Calculated properties

crystal & space group & theory & result \\
\hline
Mn4Fe3Ni & Fmm2 & r²SCAN & conventional cell volume (Z = 4) 325.3 Å³; volume per atom 10.17 Å³ \\
beta-Sr2SiO4 & P21/c & r²SCAN & unit-cell volume (Z = 4) 391.4 Å³; volume per atom 13.98 Å³ \\
MgZnCdSe2Te & Cm & HISS & unit-cell volume (24 atoms) 667.3 Å³ \\
Y4Pd3Sb4 & P-43m & PBE & unit cell volume 277.2 Å³; number of formula units Z 1 \\